Simulation summary

Crystal, Symmetry, Functional, Remark, Result
Ba2Pt6GaSn intermetallic, #12, r2SCAN, -, shear modulus 33.9 GPa; Young's modulus E 91.1 GPa; Poisson's ratio (μ) 0.34; theoretical density 11.8 g/cc; bulk modulus −V(∂P/∂V) 95.0 GPa; A^U 0.20
CaCu2Ga intermetallic, #166, r2SCAN, -, average atomic basin volume of calcium from Bader analysis 15.3 Å^3; average atomic basin volume of copper from Bader analysis 19.4 Å^3; average atomic basin volume of gallium from Bader analysis 21.6 Å^3
Ag1 Br2 Cl1 Hg1, #11, r2SCAN+rVV10 shifted to the HSE06 gap, -, RI (long-wavelength limit) 2.14; ε_inf 4.56; n at 589 nm 2.31; long-wavelength refractive-index anisotropy 0.389; 589 nm birefringence 0.612; lowest photon energy with direct absorption coefficient α_dir ≥ 1 μm⁻¹ 1.91 eV
Cl1 H1 Sc1, #166, HSE06 + SOC, -, undoped a-axis Seebeck coefficient at 300 K -29 μV/K; undoped a-axis Seebeck coefficient at 600 K -33 μV/K; undoped a-axis Seebeck coefficient at 900 K -32 μV/K
SrLa2Se4 (strontium lanthanum selenide), #122, r2SCAN+rVV10 and r2SCAN, signs depend on the cell's orientation, piezoelectric tensor component e14 -0.29 C/m²; piezoelectric tensor component e36 -0.22 C/m²
CaPdPb intermetallic, #189, r2SCAN, -, resistivity ρ at 300 K 41 uOhm cm
AcHI2, R3m, r2SCAN + SOC, -, spin-splitting energy ΔE (VB) 2 meV; conduction band spin-splitting energy 0.00 meV
cubic CrN(100) on a rock-salt MgO(100) substrate, -, r2SCAN+rVV10, -, work of interfacial separation 2.98 J/m^2; shortest interatomic distance across the interface 2.11 angstrom; interface dipole Δ 1.90 eV